r²SCAN+rVV10 gives Sb1 Te1 Y1 (space group I4/mmm, no. 139) a states at the Fermi level per eV per atom of its element (Y 4d) of 0.050, a states at the Fermi level per eV per atom of its element (Sb 5s) of 0.018, a states at the Fermi level per eV per atom of its element (Sb 5p) of 0.17, a states at the Fermi level per eV per atom of its element (Te 5s) of 0.002 and a states at the Fermi level per eV per atom of its element (Te 5p) of 0.14.
DFT (r2SCAN) predicts that In1 Ni2 Sn2 (space group Pmmn, no. 59) has a states at the Fermi level per eV per atom of its element (Ni 3d) of 0.32, a states at the Fermi level per eV per atom of its element (In 5s) of 0.080, a states at the Fermi level per eV per atom of its element (In 5p) of 0.13, a states at the Fermi level per eV per atom of its element (Sn 5s) of 0.081 and a states at the Fermi level per eV per atom of its element (Sn 5p) of 0.17.
DFT (r2SCAN) gives La4 Rh1 (space group I41/amd, no. 141) a states at the Fermi level per eV per atom of its element (La 5d) of 0.89, a states at the Fermi level per eV per atom of its element (La 4f) of 0.090 and a states at the Fermi level per eV per atom of its element (Rh 4d) of 0.13.
DFT (r2SCAN) gives Al3 Cu1 Hf3 Ni2 (space group P-62m, no. 189) a states at the Fermi level per eV per atom of its element (Hf 5d) of 0.55, a states at the Fermi level per eV per atom of its element (Ni 3d) of 0.33, a states at the Fermi level per eV per atom of its element (Cu 3d) of 0.059 and a states at the Fermi level per eV per atom of its element (Al 3p) of 0.19.